Calculated properties

When In₂GaSe₄ [I-42m] is calculated with r²SCAN+rVV10, the 400–700 nm absorption cross section per volume of a sphere in water in the small-particle limit is 4.7 μm²/μm³ and the 700–1350 nm absorption cross section per volume of a sphere in water in the small-particle limit is 12 μm²/μm³. We ran r2SCAN meta-GGA on Hf₄In₃ [P6/mmm] and found that its 400–700 nm absorption cross section per volume of a sphere in water in the small-particle limit is 15 μm²/μm³ and its 700–1350 nm absorption cross section per volume of a sphere in water in the small-particle limit is 4.9 μm²/μm³. When MoRu3 [P-6m2] is calculated with r2SCAN meta-GGA, the 400–700 nm absorption cross section per volume of a sphere in water in the small-particle limit is 6.5 μm²/μm³ and the 700–1350 nm absorption cross section per volume of a sphere in water in the small-particle limit is 2.6 μm²/μm³. When MgSc4Se5 [I4/m] is calculated with r2SCAN meta-GGA, the 400–700 nm absorption cross section per volume of a sphere in water in the small-particle limit is 26 μm²/μm³ and the 700–1350 nm absorption cross section per volume of a sphere in water in the small-particle limit is 17 μm²/μm³.